r²SCAN gives HfTaMn2Co4Sb4 [I-4] a largest atomic moment of 3.92 μB, a magnetisation of 0.39 T, a size of the spin polarisation at Fermi level of 100 % and a lead of parallel spins over the best other order of 51 meV per magnetic atom.
r²SCANh predicts that CeScB$_{6}$H$_{24}$ [Fm$\bar{3}$] (remark: the magnetic order is undecided) has a largest atomic moment of 0.96 μB, a magnetisation of 0.04 T and a lead of parallel spins over the best other order of 0.0 meV per magnetic atom.